Computed values

Compound	Symmetry	Functional	Result
AuCs	No. 221	MS2	unit cell volume 77.84 Å³; number of formula units Z 1
InGaZrSn4O13	C2/m	HSE06 hybrid DFT	unit-cell volume (80 atoms) 1008 Å³; volume per atom 12.60 Å³
Co2SnPb3	No. 42	HSE06 hybrid DFT	cell volume 472.4 Å³; number of atoms in the cell 24
Cs4FeRuO6	No. 38	r2SCAN+U	unit cell volume (24 atoms) 557.3 Å³